DFT results

compound & symmetry & theory & result \\
\hline
Y2SiSe & I4_1/amd & r2SCAN meta-GGA & yttrium 4d density of states at the Fermi energy per eV per yttrium atom 0.14; silicon 3p density of states at the Fermi energy per eV per silicon atom 0.19; selenium 4p density of states at the Fermi energy per eV per selenium atom 0.038 \\
Hf3NiPd2Al3 & P-62m & r2SCAN meta-GGA & hafnium 5d density of states at the Fermi energy per eV per hafnium atom 0.38; nickel 3d density of states at the Fermi energy per eV per nickel atom 0.19; palladium 4d density of states at the Fermi energy per eV per palladium atom 0.12; aluminum 3p density of states at the Fermi energy per eV per aluminum atom 0.11 \\
RaAgAmS3 & C2/m & r²SCAN+rVV10 & silver 4d density of states at the Fermi energy per eV per silver atom 0.042; radium 6d density of states at the Fermi energy per eV per radium atom 0.051; americium 6d density of states at the Fermi energy per eV per americium atom 0.033; americium 5f density of states at the Fermi energy per eV per americium atom 1.56; sulfur 3p density of states at the Fermi energy per eV per sulfur atom 0.18 \\
PrNi2Bi2 & P4/nmm & r2SCAN meta-GGA & praseodymium 5d density of states at the Fermi energy per eV per praseodymium atom 0.48; nickel 3d density of states at the Fermi energy per eV per nickel atom 0.48; bismuth 6s density of states at the Fermi energy per eV per bismuth atom 0.027; bismuth 6p density of states at the Fermi energy per eV per bismuth atom 0.26 \\